DFT results

BaMgC2O6 [R-3c, #167], Tb-on-Ba substitution (Tb(Ba))
functional: r²SCAN with HSE06 band edges
remark: further charges may be stable
non-4f unpaired-electron count for net charge +1: 0.00
non-4f unpaired-electron count for net charge -1: 0.00
non-4f unpaired-electron count for net charge -2: 1
non-4f unpaired-electron count for net charge -3: 0.00

cation-ordered rock-salt NbLi3O4, Er-on-Li substitution (Er(Li))
functional: r²SCAN with HSE06 band edges
remark: further charges may be stable
non-4f unpaired-electron count for net charge +2: 0.00
non-4f unpaired-electron count for net charge +1: 1
non-4f unpaired-electron count for net charge 0: 0.00

BiYO4 [P2/c, #13], Dy-on-Y substitution (Dy(Y))
functional: r²SCAN with HSE06 band edges
non-4f unpaired-electron count for net charge +3: 1
non-4f unpaired-electron count for net charge +2: 0.00
non-4f unpaired-electron count for net charge 0: 0.00

ZnS [P3m1, #156], Pm-on-Zn substitution (Pm(Zn)), site 1b at 1/3 2/3 0.38
functional: r²SCAN with HSE06 band edges
remark: further charges may be stable
non-4f unpaired-electron count for net charge +1: 0.00
non-4f unpaired-electron count for net charge 0: 1

PrOBr [P4/nmm], interstitial Pr
functional: r²SCAN+rVV10 with HSE06 band edges
non-4f unpaired-electron count for net charge +3: 0.00
non-4f unpaired-electron count for net charge +2: 1
non-4f unpaired-electron count for net charge -1: 2
non-4f unpaired-electron count for net charge -2: 1

MgCrO4 [Cmcm], Tb on Mg's site
functional: r²SCAN with HSE06 band edges
remark: further charges may be stable
non-4f unpaired-electron count for net charge +1: 0.00
non-4f unpaired-electron count for net charge 0: 1

NaKS [Pnma, #62], Tb-on-Na substitution (Tb(Na))
functional: r²SCAN with HSE06 band edges
remark: further charges may be stable
non-4f unpaired-electron count for net charge +2: 0.00
non-4f unpaired-electron count for net charge +1: 1

Ca4AsPO [I4mm, #107], Nd-on-Ca substitution (Nd(Ca)), site 2a at 0 0 0.35
functional: r²SCAN with HSE06 band edges
non-4f unpaired-electron count for net charge +1: 0.00
non-4f unpaired-electron count for net charge 0: 1

Rb3Pr3P4S16 [P-1], Zr on Pr's site, site 2i at 0.27 0.98 0.53
functional: r²SCAN+rVV10 with HSE06 band edges
non-4f unpaired-electron count for net charge +1: 0.00
non-4f unpaired-electron count for net charge 0: 1
non-4f unpaired-electron count for net charge -1: 0.00

Cu3PS4 [Pmn21], Er on Cu's site, site 2a at 0 0.15 0
functional: r²SCAN with HSE06 band edges
non-4f unpaired-electron count for net charge +2: 0.00
non-4f unpaired-electron count for net charge +1: 1
non-4f unpaired-electron count for net charge 0: 0.00
non-4f unpaired-electron count for net charge -2: 0.00